r2SCAN+rVV10 run on Li2PaSn3Se6 (C2/m) finished: volume of the conventional unit cell (24 atoms) = 612.2 Å³, volume per atom = 25.51 Å³